- Cs$_2$RbNp$_3$O$_{12}$ (space group R$\bar{3}$m, no. 166), recoil-free γ-ray resonance absorption by neptunium-237: r2SCAN isomer shift (IS) at the Np site relative to NpAl$_2$ -80 mm/s, electric quadrupole interaction parameter eQV_zz for neptunium 221.70 mm/s, EFG V$_{zz}$ (Np) 113 ×10²¹ V/m², η$_Q$(Np) 0.13
- NpAm$_2$N$_4$ (space group Pbam, no. 55), recoil-free γ-ray resonance absorption by neptunium-237: r2SCAN isomer shift (IS) at the Np site relative to NpAl$_2$ -46 mm/s